First-principles data

crystal & symmetry & functional & remark & result \\
\hline
CsGdMo2O8 & P2/c & r2SCAN and HSE06 & - & electronic permittivity 3.32; ionic permittivity 6.78; refractive index 1.82; birefringence 0.055; reflectance below the gap 0.085; electronic polarisability 20.6 Å³ per formula unit \\
Cu3NbSe2S2 & Cmm2 & r2SCAN & signs depend on the cell's orientation & piezoelectric stress coefficient (e15) 0.09 C/m²; piezoelectric stress coefficient (e24) -0.13 C/m²; piezoelectric stress coefficient (e31) 0.07 C/m²; piezoelectric stress coefficient (e32) -0.13 C/m²; piezoelectric stress coefficient (e33) 0.00 C/m² \\
Al$_6$P$_2$As$_3$Sb & Pmm2, no. 25 & r2SCAN & - & formation energy -0.58 eV/atom \\
FrSiH3 & Pnma & r2SCAN & - & field gradient Vzz (Fr) -5.09 ×10²¹ V/m²; field gradient's asymmetry (Fr) 0.60; field gradient Vzz (Si) -6.23 ×10²¹ V/m²; field gradient's asymmetry (Si) 0.08 \\